Sn2SbO6 [P42/mnm] by r²SCAN+rVV10 => total spin moment 0.00 μB per formula unit
cesium indium arsenide Cs₂In₂As [I4/mmm] by r²SCAN+rVV10 => total spin moment per formula unit 0.00 μB
cesium magnesium gold arsenide Cs₂MgAuAs [P4/nmm] by DFT-r2SCAN => magnetic moment per formula unit 0.00 μB
Ga₃AlBi₄ intermetallic [P4̄3m] by DFT-HSE06 => magnetic moment 0.00 μB per formula unit
Cs3Eu2Cl7 [I4/mmm] by r²SCAN+rVV10 => net moment 14.00 μB/formula unit
VMoSe₂Te₂ [P6̄m2] by DFT (LDA) (remark: another spin order may be lower) => total spin moment per formula unit 0.92 μB
Pd₂₃ZnSb₁₂Te₁₂ [R3] by DFT-r2SCAN => total magnetic moment 0.00 μB per formula unit
W₄Mo₃ intermetallic [I4/mmm] by DFT-r2SCAN => net magnetic moment per f.u. 0.00 μB